Calculated properties

* Ga2CrS4 (P-1): HSE06 electronic permittivity 6.22, refractive index 2.49, birefringence 0.378, reflectance below the gap 0.183, electronic polarisability 21.3 Å³ per formula unit
* ZnMn$_4$O$_8$ (No. 166): r2SCAN magnetisation 0.32 T, spin polarisation at Fermi level -100 %
* VFeRh$_2$ (No. 139): r2SCAN nearest neighbours (Fe–Rh) 2.62 Å, nearest neighbours (V–Rh) 2.62 Å
* Ba$_3$Sr$_4$O$_7$ (No. 166): HSE06 computed band gap 4.05 eV
* Rb2CmNb2O7 (Cmcm): r2SCAN field gradient Vzz (Rb) 2.51 ×10²¹ V/m², field gradient's asymmetry (Rb) 0.55, quadrupole coupling size (Rb) 8.09 MHz, highest NQR line (Rb) 4.24 MHz, field gradient Vzz (Nb) -3.24 ×10²¹ V/m², field gradient's asymmetry (Nb) 0.39
* Ba$_2$AgAu$_4$Zn$_3$ (No. 115): r2SCAN elastic constant (C11) 93.2 GPa, elastic constant (C12) 41.5 GPa, elastic constant (C13) 59.3 GPa, elastic constant (C33) 85.8 GPa, elastic constant (C44) 21.2 GPa, elastic constant (C66) 7.6 GPa
* Mn$_2$Pd$_8$In (No. 12): r2SCAN elastic constant (C11) 243 GPa, elastic constant (C12) 133 GPa, elastic constant (C13) 98.8 GPa, elastic constant (C22) 203 GPa, elastic constant (C23) 134 GPa, elastic constant (C33) 244 GPa
* monoclinic Ga$_2$O$_3$(100)/monoclinic Ga$_4$GeO$_8$(001) stack: r2SCAN+rVV10 work of separation 1.51 J/m², shortest distance across 1.86 Å, interface dipole -1.22 eV